Simulation summary

orthorhombic Al2Ga2PAs3 (Fmm2, No. 42), biaxially strained by +1.5% in the (001) plane
functional: OFR2
computed energy gap: 1.3 eV

monoclinic NbTiHf (C2/m, No. 12)
functional: r2SCAN meta-GGA
real part of the dielectric function at 633 nm: 0.57
imaginary part of the dielectric function at 633 nm: 20

monoclinic CuRh5 (C2/m, No. 12)
functional: AM05
remark: doubtful: it includes the strain energy of another functional's geometry
E_form: 0.1 eV per atom

cubic Ir2ZnSe4 (Fd-3m, No. 227), positive charge carriers (holes)
functional: r²SCAN + spin-orbit coupling
remark: The undoped crystal's own electrons and holes change the coefficient by 10 μV/K or more up to 10¹⁸ per cm³ at 600 K and up to 10¹⁹ at 900 K, and the second set's often at heavier doping and lower temperature too. Those values, of which some even have their sign reversed, hang on the gap, and on giving electrons and holes the same relaxation time. r2SCAN usually makes a gap too narrow. HSE06 gives these bands a gap of 1.59 eV
maximum S²σ/τ at room temperature: 31 ×10¹⁰ W/(m K² s)
maximum S²σ/τ at 600 K: 51 ×10¹⁰ W/(m K² s)
maximum S²σ/τ at 900 K: 60 ×10¹⁰ W/(m K² s)

orthorhombic Ta3LaSr2O11 (Immm, No. 71), conduction electrons
functional: HSE06 + spin-orbit coupling
maximum S²σ/τ at room temperature: 8.5 ×10¹⁰ W/(m K² s)
maximum S²σ/τ at 600 K: 21 ×10¹⁰ W/(m K² s)
maximum S²σ/τ at 900 K: 33 ×10¹⁰ W/(m K² s)

monoclinic Ga6MnHf2 (C2/m, No. 12)
functional: r2SCAN meta-GGA
D(E_F) with spin-orbit interaction: 0.34 per eV per atom

trigonal PtMo3S7Te (P3m1, No. 156)
functional: HSE06+D3(BJ)
bulk modulus B_0: 65 GPa

orthorhombic V3BO6 (Pnma, No. 62)
functional: r²SCAN+U shifted to the HSE06 gap
computed absorption onset relative to the band gap: 0.15 eV
threshold energy for direct absorption of 10 per micrometer: 2.55 eV
coefficient of direct absorption for 589 nm light: 0.00 per μm
ideal solar cell efficiency for a 0.5 μm thick absorber with direct absorption only: 16.8 %